Computed values

At the r²SCAN level, Ti$_{4}$FeIr [P4/mmm] shows a magnetisation of 0.032 T and a spin polarisation at Fermi level of -13 %.
According to r²SCAN, Yb3Cu4Ge4 [Immm] has a magnetisation of 0.062 T and a spin polarisation at Fermi level of -65 %.
At the r²SCAN level, europium(II) borohydride [Fdd2] shows a magnetisation of 0.71 T.
According to r²SCAN, GdY7O12 [I212121] has a magnetisation of 0.27 T.
At the r²SCAN level, Mn$_{3}$Pt$_{5}$ [Cmmm] shows a magnetisation of 0.42 T and a spin polarisation at Fermi level of -18 %.
According to r²SCAN, Na$_{4}$CeNp$_{3}$S$_{8}$ [R-3m] has a magnetisation of 0.39 T.
At the r²SCAN level, La$_{4}$RhO$_{7}$ [C2/m] shows a magnetisation of 0.063 T and a spin polarisation at Fermi level of -100 %.
According to r²SCAN, Ti$_{4}$Sb$_{2}$N [I4/mmm] has a magnetisation of 0.034 T and a spin polarisation at Fermi level of -4 %.
According to r²SCAN, TiNb$_{14}$Cr [Cmmm] has a magnetisation of 0.016 T and a spin polarisation at Fermi level of -3 %.
According to r²SCAN, Y2Ni4Ga3Sn [P-4m2] has a magnetisation of 0.047 T and a spin polarisation at Fermi level of -5 %.
At the r2SCAN+U+rVV10 level, MnNpCl5 [C2/c] shows a magnetisation of 0.054 T.
According to r²SCAN, CaPtNpO6 [P-31c] has a magnetisation of 0.094 T.
According to r2SCAN+U, Ni4Pt2O9 [P-3c1] has a magnetisation of 0.46 T and a spin polarisation at Fermi level of 100 %.
At the r²SCAN level, Ni$_{2}$CoGa [C2/m] shows a magnetisation of 0.59 T and a spin polarisation at Fermi level of -48 %.
At the r2SCAN+rVV10 level, Cs2PuCl6 [P-3m1] shows a magnetisation of 0.16 T.
At the r²SCAN level, Eu$_{2}$TcH$_{6}$ [Fm-3m] shows a magnetisation of 1.50 T and a spin polarisation at Fermi level of 100 %.